- Np$_3$CrNa$_4$N$_8$ (C2/m): r²SCAN cell volume 435.2 Å³, number of atoms in the cell 32
- Zr$_2$HfO$_6$ (Immm): MACE-MPA-0 (machine-learned potential) unit-cell volume (Z = 2) 202.5 Å³
- SnGeSi (P3m1): vdW-DF3-opt2 unit-cell volume 312.6 Å³, number of formula units Z 4, volume per atom 26.05 Å³
- InV$_3$ (P4/mmm): r²SCAN conventional cell volume (Z = 1) 60.60 Å³
- Pb2BiTaO6 (Pmm2): r2SCAN+rVV10 cell volume V 164.7 Å³, number of formula units Z 1
- Pt$_2$CoW (Cmcm): MACE-MPA-0 (machine-learned potential) volume of the conventional unit cell 228.5 Å³, number of formula units Z 4
- YGa3N4 (Pmm2): SevenNet-0 (machine-learned potential) unit-cell volume (Z = 1) 106.4 Å³, volume per atom 13.30 Å³
- Ga$_2$PAs (F$\bar{4}$3m): GGA-PBEsol unit cell volume 1366 Å³, number of formula units Z 16
- Cd$_{16}$CuGe$_8$Si$_8$P$_{31}$ (P1): r2SCANh cell volume V (Z = 1) 1393 Å³
- AlZnCu$_4$ (C2/m): r²SCAN (remark: doubtful: it relaxed to a cell whose proportions differ from the given one's by over 8%) cell volume (Z = 2) 146.6 Å³, volume per atom 12.22 Å³
- IrWTa$_2$ (Fm$\bar{3}$m): GGA-PBEsol cell volume 258.3 Å³, number of formula units Z 4, volume per atom 16.15 Å³
- LaNi2Ag3 (P6/mmm): r²SCAN volume of the conventional unit cell 108.6 Å³, number of formula units Z 1, volume per atom 18.10 Å³
- ZnRu$_4$Si$_3$ (P4/mmm): r²SCAN volume of the conventional unit cell (8 atoms) 100.0 Å³
- Al$_2$Re (I4/mmm): r²SCAN volume of the unit cell (6 atoms) 86.22 Å³, volume per atom 14.37 Å³
- AlTa$_3$ (Pm$\bar{3}$n): WC unit cell volume (8 atoms) 137.6 Å³
- PbCuHf (Pnma): GGA-PBEsol cell volume 227.4 Å³, number of formula units Z 4, volume per atom 18.95 Å³